Sr4Ni (Cmce) by r2SCAN+rVV10 -> total spin moment per formula unit 0.00 μB
orthorhombic Al5NiPt2CuCo (Amm2) by DFT-PBEsol -> total magnetic moment 0.35 μB per formula unit
MnInAlS4 (I-4) by r2SCAN+rVV10 -> net magnetic moment 0.00 μB/formula unit
orthorhombic NiS2 (nickel disulphide) (Pbca) by r2SCAN+rVV10 -> magnetic moment per formula unit 0.00 μB
LiPt2 (P-3m1) by r2SCAN+D4 -> total magnetic moment per formula unit 0.00 μB
tetragonal Tb4As3S (I4/mmm) by DFT-r2SCAN (remark: 4f moments left out) -> magnetic moment 0.00 μB/formula unit
Pt2InTe3 (P-3m1) by r2SCAN+rVV10 -> total magnetic moment per formula unit 0.00 μB
rhombohedral magnesium lanthanum manganese oxide MgLa2MnO6 (R-3) by B3LYP (remark: other calculations of this phase find no net moment) -> net magnetisation per formula unit 3.0 μB
monoclinic barium lead titanium oxide Ba2PbTiO6 (Cm) by DFT-r2SCAN -> total spin moment per formula unit 0.00 μB
trigonal NiGe3F6 (P3m1) by r2SCAN+U -> total magnetic moment per formula unit 0.00 μB
tetragonal SrNa2GeO4 (P-421c) by DFT-r2SCAN -> total spin moment 0.00 μB per formula unit
monoclinic indium chromium bromide In4CrBr7 (C2/m) by r2SCAN+U+rVV10 -> total magnetic moment per formula unit 3.29 μB
cubic Ca-Sn compound Ca3Sn (Pm-3m) by DFT-PBEsol -> total spin moment per formula unit 0.00 μB
hexagonal Mg-Mn-Sn compound MgMn6Sn6 (P6/mmm) by DFT-r2SCAN -> magnetic moment 0.00 μB/formula unit
cubic Na3P (trisodium phosphide) (Fm-3m) by LAK -> net moment per formula unit 0.00 μB
orthorhombic LaTiO2N (LTON) (Ima2) by DFT-HSE06 -> total magnetic moment 0.00 μB per formula unit